At the r²SCAN level, HfMoC2 [R-3m] shows a formation energy per atom of -0.52 eV per atom.